First-principles data

At the r²SCAN level, La<sub>4</sub>Sn<sub>2</sub>Si in C2/m shows a La 5d PDOS at E<sub>F</sub> (states/eV/La atom) of 0.65, a La 4f PDOS at E<sub>F</sub> (states/eV/La atom) of 0.045, a Sn 5s PDOS at E<sub>F</sub> (states/eV/Sn atom) of 0.010, a Sn 5p PDOS at E<sub>F</sub> (states/eV/Sn atom) of 0.11 and a Si 3p PDOS at E<sub>F</sub> (states/eV/Si atom) of 0.12.

According to r2SCAN+rVV10 shifted to the HSE06 gap, TlIn<sub>2</sub>GaSe<sub>4</sub> in I222 has a calculated E<sub>onset</sub> − E<sub>g</sub> of 1.28 eV, a direct absorption onset at α = 10 μm⁻¹ of 2.46 eV, a coefficient of direct absorption for 589 nm light of 4.1 per μm and a photovoltaic efficiency limit of a 0.5 μm film from direct optical transitions of 8.4 %.

According to r²SCAN, SrGe2O5 in Cmce (at 300 K) has a 50% quantile of the κ<sub>L</sub>-weighted phonon frequency distribution for a 100 nm grain size of 111 cm-1 and a 90% quantile of the κ<sub>L</sub>-weighted phonon frequency distribution for a 100 nm grain size of 401 cm-1.

At the r²SCAN level, La<sub>2</sub>Cu<sub>2</sub>Au<sub>3</sub> in Cmcm shows a nearest-neighbour Cu–Au distance of 2.61 Å and a nearest-neighbour La–Au distance of 3.08 Å.

According to r²SCAN, BaMg<sub>4</sub>Au in Pmma has a ⟨V<sub>Bader</sub>⟩(Ba) of 33.1 Å^3, a ⟨V<sub>Bader</sub>⟩(Mg) of 18.3 Å^3 and a ⟨V<sub>Bader</sub>⟩(Au) of 57.1 Å^3.

At the r2SCAN+rVV10 level, Ag<sub>3</sub>Br<sub>2</sub>Cl<sub>3</sub> in Cm shows an effective hole mass parallel to b of 0.63 m₀, a hole effective mass at 4° from the c axis of 4.3 m₀ and a hole effective mass m<sub>h</sub>* at 4° from the (100) normal of 27 m₀.

At the r2SCAN+rVV10 shifted to the HSE06 gap level, La<sub>3</sub>SbSe<sub>6</sub> in Cmc2<sub>1</sub> shows a RI at 589 nm (along a) of 3.10, a b-axis refractive index at 589 nm of 3.33 and a refractive index n in the crystallographic c direction at λ = 589 nm of 4.01.

At the r²SCAN level, V<sub>6</sub>MoRu in Amm2 shows a mean atomic volume of 13 Å3/atom.

At the r2SCAN+rVV10 level, C<sub>20</sub>H<sub>56</sub>Br in Cmm2 shows a density of 0.79 g cm⁻³, an energy relative to competing phases of 50 meV per atom, a cohesive energy E<sub>c</sub> of 3.90 eV/atom and a D(E<sub>F</sub>) of 0.03 per eV per atom.

At the HSE06 level, the (11-20) LuLi2KSb2 surface in P-3m1, #164 (t_film = 6.9 Å) shows a calculated minimum direct energy gap of 1.528 eV.

According to r²SCAN, Cu<sub>2</sub>Ag<sub>7</sub> in I4/mmm has a calculated energy gap of 0.0 eV.

According to r2SCAN+rVV10, Rb<sub>3</sub>Sc<sub>2</sub>TiTe<sub>6</sub> in C2/m has a number of electrons in occupied 4p states per Rb atom of 6.0, a DOS-weighted average of E − E<sub>VBM</sub> over occupied Rb 4p states of -11.98 eV, a number of electrons in occupied 3d states per Sc atom of 1.6, a number of electrons in occupied 3d states per Ti atom of 2.6, a DOS-weighted average of E − E<sub>VBM</sub> over occupied Ti 3d states of -1.67 eV and a number of electrons in occupied 5s states per Te atom of 1.8.